With r2SCAN meta-GGA, we obtain for BaMgAlSn₂ (#119) a cell volume (10 atoms) of 284.8 Å³.

Calculations on Sr₆In₅ (#71) with r2SCAN meta-GGA yield a volume of the unit cell (Z = 2) of 800.1 Å³.

Calculations on α-Bi with DFT (PBE) yield a unit-cell volume (hexagonal axes, 6 atoms) of 220.5 Å³.

Calculations on ThCu2P2 (P-3m1) with r2SCAN meta-GGA yield a volume of the conventional unit cell (Z = 1) of 90.30 Å³.

Calculations on Hf5Se (C2/m) with r2SCAN meta-GGA yield a unit cell volume of 251.6 Å³ and a number of atoms in the cell of 12.

With HSE06 hybrid DFT, we obtain for YInAl₂N₄ (#82) a unit-cell volume of 210.5 Å³ and a number of atoms in the cell of 16.

With r2SCAN meta-GGA, we obtain for Ta2Ti3CN4 (P3m1) a cell volume V (Z = 1) of 103.7 Å³.

Calculations on CrV3AsSe3 (Pm) with r2SCAN meta-GGA yield a unit-cell volume (8 atoms) of 143.9 Å³.